With LAK, we obtain for Pt5Al (P4/mmm) a unit cell volume (Z = 1) of 93.47 Å³.